{"formula": "β-WB", "sg": "Cmcm, No. 63", "case": "(010) facet", "xc": "DFT (r2SCAN)", "surface energy γ [J/m^2]": 2.6}